Computed values

γ-Mg2SiO4, vacancy on the O sublattice
functional: r2SCAN with HSE06 band edges
ZPL position for hole capture by a center of charge 0: 3.57 eV

Sr3ZnPtO6 (R-3c, rhombohedral), vacancy on the O sublattice
functional: r2SCAN with HSE06 band edges
remark: further charges may be stable
zero-phonon line for electron capture in charge state +1: 3.05 eV
reorganisation energy λ for electron capture by a centre of charge +1: 0.97 eV
average vibrational quantum for electron capture by a centre of charge +1: 46 meV
lower bound to the Huang-Rhys S factor for electron capture at a centre in charge state +1: 21.3
classical energy barrier to non-radiative electron capture by the defect in charge state +1: 1.11 eV
vertical emission energy for radiative electron capture by the +1 state: 2.08 eV

double perovskite Sr2InTaO6, Pr incorporated on the Sr sublattice
functional: r2SCAN with HSE06 band edges
ZPL position for hole capture by a center of charge 0: 5.08 eV
E_rel (h⁺ capture at q = 0): 1.00 eV
mean phonon energy of the q → q + 1 hole-capture transition with q = 0: 76 meV
lower bound on the Huang–Rhys factor S for hole capture in charge state 0: 13.2
classical barrier height Eb for nonradiative h⁺ capture at q = 0: 4.18 eV
photoluminescence peak energy for radiative recombination of a valence-band hole with the defect in charge state 0: 4.08 eV

Si2ON2 (Cmc21), Al on Si's site
functional: r2SCAN with HSE06 band edges
remark: further charges may be stable
zero-phonon line for electron capture in charge state 0: 5.18 eV
reorganisation energy λ for electron capture by a centre of charge 0: 0.99 eV
average vibrational quantum for electron capture by a centre of charge 0: 95 meV
lower bound to the Huang-Rhys S factor for electron capture at a centre in charge state 0: 10.4
classical energy barrier to non-radiative electron capture by the defect in charge state 0: 4.41 eV
vertical emission energy for radiative electron capture by the 0 state: 4.19 eV

cadmoselite (CdSe), Cr incorporated on the Cd sublattice
functional: r2SCAN+rVV10 with HSE06 band edges
zero-phonon line for electron capture in charge state +1: 0.85 eV
reorganisation energy λ for electron capture by a centre of charge +1: 0.29 eV
average vibrational quantum for electron capture by a centre of charge +1: 21 meV
lower bound to the Huang-Rhys S factor for electron capture at a centre in charge state +1: 14.3
classical energy barrier to non-radiative electron capture by the defect in charge state +1: 0.27 eV
vertical emission energy for radiative electron capture by the +1 state: 0.56 eV

YAG (Y3Al5O12) (Ia-3d), O vacancy
functional: DD-RSH-CAM
remark: further charges may be stable
ZPL position for hole capture by a center of charge +1: 4.90 eV
E_rel (h⁺ capture at q = +1): 2.05 eV
mean phonon energy of the q → q + 1 hole-capture transition with q = +1: 54 meV
lower bound on the Huang–Rhys factor S for hole capture in charge state +1: 37.8
classical barrier height Eb for nonradiative h⁺ capture at q = +1: 0.98 eV
photoluminescence peak energy for radiative recombination of a valence-band hole with the defect in charge state +1: 2.84 eV

GaSe2 (P1, triclinic), Cl incorporated on the Se sublattice, at (0.5, 0.89, 0.24), Wyckoff 1a
functional: r2SCAN+rVV10 with HSE06 band edges
zero-phonon line for electron capture in charge state 0: 1.03 eV
classical energy barrier to non-radiative electron capture by the defect in charge state 0: 0.00 eV

BiTeO4 (C2), Te vacancy, site 4c at 0.23 0.63 0.64
functional: r2SCAN with HSE06 band edges
remark: further charges may be stable
ZPL position for hole capture by a center of charge -2: 1.98 eV
E_rel (h⁺ capture at q = -2): 1.03 eV
mean phonon energy of the q → q + 1 hole-capture transition with q = -2: 49 meV
lower bound on the Huang–Rhys factor S for hole capture in charge state -2: 21.1
classical barrier height Eb for nonradiative h⁺ capture at q = -2: 0.22 eV
photoluminescence peak energy for radiative recombination of a valence-band hole with the defect in charge state -2: 0.95 eV

ordered Ge0.75Si0.25O2 (P3_221, trigonal), Sb incorporated on the Ge sublattice, Wyckoff position 3a (0.27, 0, 2/3)
functional: HSE06
ZPL position for hole capture by a center of charge 0: 3.80 eV
E_rel (h⁺ capture at q = 0): 1.67 eV
mean phonon energy of the q → q + 1 hole-capture transition with q = 0: 70 meV
classical barrier height Eb for nonradiative h⁺ capture at q = 0: 0.68 eV
photoluminescence peak energy for radiative recombination of a valence-band hole with the defect in charge state 0: 2.13 eV
free-to-bound emission linewidth at 300 K (hole capture in charge state 0): 0.86 eV

Zn2GaPN4 (I-4), Eu on Zn's site, site 2c at 0 0.5 0.25
functional: r2SCAN with HSE06 band edges
zero-phonon line for electron capture in charge state +1: 2.00 eV
reorganisation energy λ for electron capture by a centre of charge +1: 0.38 eV
average vibrational quantum for electron capture by a centre of charge +1: 81 meV
lower bound to the Huang-Rhys S factor for electron capture at a centre in charge state +1: 4.7
vertical emission energy for radiative electron capture by the +1 state: 1.62 eV

Al4SnO7 (Pmn2_1, orthorhombic), Sb incorporated on the Sn sublattice
functional: r2SCAN with HSE06 band edges
remark: further charges may be stable
ZPL position for hole capture by a center of charge 0: 3.09 eV
E_rel (h⁺ capture at q = 0): 1.71 eV
mean phonon energy of the q → q + 1 hole-capture transition with q = 0: 47 meV
lower bound on the Huang–Rhys factor S for hole capture in charge state 0: 36.2
classical barrier height Eb for nonradiative h⁺ capture at q = 0: 0.28 eV
photoluminescence peak energy for radiative recombination of a valence-band hole with the defect in charge state 0: 1.39 eV

Sr3CaHf4O12 (Pm, monoclinic), Li incorporated on the Ca sublattice
functional: r2SCAN with HSE06 band edges
zero-phonon line for electron capture in charge state 0: 4.96 eV
reorganisation energy λ for electron capture by a centre of charge 0: 1.18 eV
average vibrational quantum for electron capture by a centre of charge 0: 50 meV
lower bound to the Huang-Rhys S factor for electron capture at a centre in charge state 0: 23.5
classical energy barrier to non-radiative electron capture by the defect in charge state 0: 3.04 eV
vertical emission energy for radiative electron capture by the 0 state: 3.78 eV

InGa7O12 (P-1), Ga vacancy, site 2i at 0.16 0.67 0.05
functional: r2SCAN with HSE06 band edges
ZPL position for hole capture by a center of charge -1: 2.27 eV
E_rel (h⁺ capture at q = -1): 1.04 eV
mean phonon energy of the q → q + 1 hole-capture transition with q = -1: 33 meV
lower bound on the Huang–Rhys factor S for hole capture in charge state -1: 32.1
classical barrier height Eb for nonradiative h⁺ capture at q = -1: 0.36 eV
photoluminescence peak energy for radiative recombination of a valence-band hole with the defect in charge state -1: 1.23 eV

carlfriesite (CaTe3O8), C incorporated on the O sublattice, at (0.1, 0.24, 0.12), Wyckoff 8f
functional: r2SCAN with HSE06 band edges
ZPL position for hole capture by a center of charge -2: 2.23 eV
E_rel (h⁺ capture at q = -2): 0.81 eV
mean phonon energy of the q → q + 1 hole-capture transition with q = -2: 49 meV
lower bound on the Huang–Rhys factor S for hole capture in charge state -2: 16.7
classical barrier height Eb for nonradiative h⁺ capture at q = -2: 0.62 eV
photoluminescence peak energy for radiative recombination of a valence-band hole with the defect in charge state -2: 1.42 eV

cubic SrTiO3 (Pm-3m), Zr on Sr's site
functional: DD-RSH-CAM
remark: further charges may be stable; The perfect crystal gains by a distortion that a defect or a carrier set off in another calculation, so it is probably unstable at 0 K, and these numbers are for the undistorted form
ZPL position for hole capture by a center of charge +1: 3.73 eV
E_rel (h⁺ capture at q = +1): 1.03 eV
mean phonon energy of the q → q + 1 hole-capture transition with q = +1: 94 meV
lower bound on the Huang–Rhys factor S for hole capture in charge state +1: 11.0
photoluminescence peak energy for radiative recombination of a valence-band hole with the defect in charge state +1: 2.69 eV

Na2BeSiO4 (P21/c), Si on Be's site
functional: r2SCAN with HSE06 band edges
remark: further charges may be stable
ZPL position for hole capture by a center of charge 0: 4.44 eV
E_rel (h⁺ capture at q = 0): 2.51 eV
mean phonon energy of the q → q + 1 hole-capture transition with q = 0: 59 meV
classical barrier height Eb for nonradiative h⁺ capture at q = 0: 0.37 eV
photoluminescence peak energy for radiative recombination of a valence-band hole with the defect in charge state 0: 1.93 eV
free-to-bound emission linewidth at 300 K (hole capture in charge state 0): 1.00 eV

Ag2PSe3 (P212121), Se vacancy, site 4a at 0.24 0.2 0.79
functional: r2SCAN with HSE06 band edges
ZPL position for hole capture by a center of charge -2: 1.07 eV
E_rel (h⁺ capture at q = -2): 0.35 eV
mean phonon energy of the q → q + 1 hole-capture transition with q = -2: 12 meV
lower bound on the Huang–Rhys factor S for hole capture in charge state -2: 28.7
classical barrier height Eb for nonradiative h⁺ capture at q = -2: 0.37 eV
photoluminescence peak energy for radiative recombination of a valence-band hole with the defect in charge state -2: 0.72 eV

Hg2(AsO4)F (C2/c, monoclinic), Si incorporated on the As sublattice
functional: r2SCAN with HSE06 band edges
remark: further charges may be stable
zero-phonon line for electron capture in charge state 0: 1.47 eV
reorganisation energy λ for electron capture by a centre of charge 0: 0.90 eV
average vibrational quantum for electron capture by a centre of charge 0: 52 meV
lower bound to the Huang-Rhys S factor for electron capture at a centre in charge state 0: 17.3
classical energy barrier to non-radiative electron capture by the defect in charge state 0: 0.09 eV

barium tetragermanate-type BaSi4O9 (P321, trigonal), As incorporated on the Si sublattice, at (0, 0, 0), Wyckoff 1a
functional: r2SCAN with HSE06 band edges
ZPL position for hole capture by a center of charge -1: 3.55 eV
E_rel (h⁺ capture at q = -1): 1.51 eV
mean phonon energy of the q → q + 1 hole-capture transition with q = -1: 70 meV
lower bound on the Huang–Rhys factor S for hole capture in charge state -1: 21.6
classical barrier height Eb for nonradiative h⁺ capture at q = -1: 0.68 eV
photoluminescence peak energy for radiative recombination of a valence-band hole with the defect in charge state -1: 2.03 eV

chalcopyrite LiAlTe2, Al antisite on the Li site
functional: r2SCAN+rVV10 with HSE06 band edges
ZPL position for hole capture by a center of charge +1: 1.75 eV
E_rel (h⁺ capture at q = +1): 0.54 eV
mean phonon energy of the q → q + 1 hole-capture transition with q = +1: 21 meV
lower bound on the Huang–Rhys factor S for hole capture in charge state +1: 25.1
classical barrier height Eb for nonradiative h⁺ capture at q = +1: 0.68 eV
photoluminescence peak energy for radiative recombination of a valence-band hole with the defect in charge state +1: 1.21 eV

ordered Hf0.75Zr0.25O2 (P-1, triclinic), F incorporated on the O sublattice, Wyckoff position 2i (0.43, 0.35, 0.83)
functional: r2SCAN with HSE06 band edges
remark: further charges may be stable
ZPL position for hole capture by a center of charge 0: 4.85 eV
E_rel (h⁺ capture at q = 0): 0.78 eV
mean phonon energy of the q → q + 1 hole-capture transition with q = 0: 72 meV
lower bound on the Huang–Rhys factor S for hole capture in charge state 0: 10.9
classical barrier height Eb for nonradiative h⁺ capture at q = 0: 5.29 eV
photoluminescence peak energy for radiative recombination of a valence-band hole with the defect in charge state 0: 4.07 eV

CsErCdTe3 (Cmcm, orthorhombic), Fe incorporated on the Er sublattice
functional: r2SCAN+rVV10 with HSE06 band edges
zero-phonon line for electron capture in charge state 0: 1.54 eV
reorganisation energy λ for electron capture by a centre of charge 0: 0.24 eV
average vibrational quantum for electron capture by a centre of charge 0: 13 meV
lower bound to the Huang-Rhys S factor for electron capture at a centre in charge state 0: 18.1
classical energy barrier to non-radiative electron capture by the defect in charge state 0: 1.71 eV
vertical emission energy for radiative electron capture by the 0 state: 1.29 eV

Sr3Si2As4 (C2/c, monoclinic), vacancy on the Si sublattice
functional: r2SCAN+rVV10 with HSE06 band edges
remark: further charges may be stable
ZPL position for hole capture by a center of charge 0: 0.80 eV
E_rel (h⁺ capture at q = 0): 0.53 eV
mean phonon energy of the q → q + 1 hole-capture transition with q = 0: 15 meV
lower bound on the Huang–Rhys factor S for hole capture in charge state 0: 35.8
classical barrier height Eb for nonradiative h⁺ capture at q = 0: 0.03 eV

Sr2NbN3 (C2/c), N vacancy, site 8f at 0.17 0.34 0.37
functional: r2SCAN with HSE06 band edges
remark: further charges may be stable
zero-phonon line for electron capture in charge state +2: 2.18 eV
reorganisation energy λ for electron capture by a centre of charge +2: 0.45 eV
average vibrational quantum for electron capture by a centre of charge +2: 47 meV
lower bound to the Huang-Rhys S factor for electron capture at a centre in charge state +2: 9.5
classical energy barrier to non-radiative electron capture by the defect in charge state +2: 1.65 eV
vertical emission energy for radiative electron capture by the +2 state: 1.73 eV